Computed values

crystal, symmetry, theory, result
NiPd2Te2, "Ibam, orthorhombic", DFT-r2SCAN, unit cell volume (20 atoms) 373.4 Å³
AuMg3, "P6_3/mmc, hexagonal", DFT-PBE, unit cell volume (8 atoms) 163.6 Å³
Ag2NaPS4, "I-4, tetragonal", PBE+D4, unit cell volume (16 atoms) 356.5 Å³
Pt2NiCo5, "Amm2, orthorhombic", DFT-PBEsol, unit cell volume (16 atoms) 187.5 Å³
GaScN2, "R-3m, rhombohedral", DFT-PBEsol, unit cell volume (hexagonal axes) 123.3 Å³; number of formula units Z 3
ordered Ba0.5Ca0.5Ag2S2, "C2/m, monoclinic", optB88-vdW, unit cell volume 451.4 Å³; number of atoms in the cell 20
Ag2Sc3In, "P4/mmm, tetragonal", DFT-r2SCAN, unit cell volume (Z = 1) 124.5 Å³
TiZrSi4, "F222, orthorhombic", PET-OMat-S (machine-learned potential), unit cell volume 372.7 Å³; number of formula units Z 4; volume per atom 15.53 Å³
ZrHfTeSe3, "C2/m, monoclinic", DFT-HSE06, unit cell volume 714.0 Å³; number of formula units Z 4
double perovskite Ba2MgWO6, Fm-3m, DFT-r2SCAN, unit cell volume 533.2 Å³; number of formula units Z 4; volume per atom 13.33 Å³
Sn5As6, "P-3m1, trigonal", DFT-r2SCAN, unit cell volume 288.6 Å³; number of atoms in the cell 11
Sc3Pd2Ni, P4/mmm, DFT-PBEsol, unit cell volume (Z = 1) 100.2 Å³